DFT results

Task: estimate the GGA-PBEsol result for Ba₈GaIn₂ in P1̄.
Answer: unit cell volume (Z = 2) 913.0 Å³ and volume per atom 41.50 Å³

Task: estimate the GGA-PBEsol result for As₅Ca₅P₃ in Cm.
Answer: volume of the conventional unit cell (26 atoms) 609.7 Å³

Q: What does r²SCAN give for Al₃HgLiO₁₂Si₃ in P3̄?
A: The unit cell volume (40 atoms) is 502.4 Å³ and the volume per atom is 12.56 Å³.

Task: estimate the r²SCAN result for Gd₂O₆S in C2/c.
Answer: unit cell volume 439.9 Å³ and number of atoms in the cell 36

Task: estimate the r²SCAN result for AuCa₆Pd₅ in Immm.
Answer: cell volume V (Z = 2) 523.9 Å³

Task: estimate the GGA-PBEsol result for Lu6UO12 in R-3.
Answer: unit-cell volume (hexagonal axes, 57 atoms) 750.3 Å³

Q: What does r²SCAN+U give for Ni3TiO5 in P21/c?
A: The unit cell volume (Z = 8) is 725.8 Å³.

Task: estimate the r²SCAN result for vanadium dioxide in Pbca.
Answer: cell volume V 244.3 Å³ and number of atoms in the cell 24

Task: estimate the PET-MAD-S 1.6 (machine-learned potential) result for V5Ru2 in C2/m.
Answer: unit-cell volume 184.9 Å³ and number of formula units Z 2

Task: estimate the GGA-PBEsol result for LaCrCl2F4 in I4/mmm.
Answer: unit cell volume (16 atoms) 358.1 Å³

Task: estimate the r²SCAN+rVV10 result for HgO₄Tl₈ in C2/m.
Answer: volume of the unit cell (Z = 2) 682.8 Å³

Q: What does r²SCAN give for AuCaF₇ in Imma?
A: The cell volume is 630.0 Å³, the number of formula units Z is 4 and the volume per atom is 17.50 Å³.

Q: What does r²SCAN+rVV10 give for Al₅Ga₃Sr₂ in P4̄m2?
A: The unit cell volume is 212.9 Å³ and the number of formula units Z is 1.

Q: What does PET-OMAD-S (machine-learned potential) give for Ga2Al3Sb4As in R3m?
A: The unit cell volume (hexagonal axes) is 827.7 Å³ and the number of formula units Z is 3.

Task: estimate the GGA-PBEsol result for AuInTi in P6₃/mmc.
Answer: unit cell volume (6 atoms) 108.3 Å³ and volume per atom 18.04 Å³

Task: estimate the r²SCAN+rVV10 result for CGaZr₂ in R3̄m.
Answer: volume of the unit cell (hexagonal axes, Z = 3) 200.9 Å³